Nb6ZnBi2 in P-62m was studied in PBEsol+DMFT, where its Sommerfeld coefficient γ equals 23.211 mJ/(mol K²).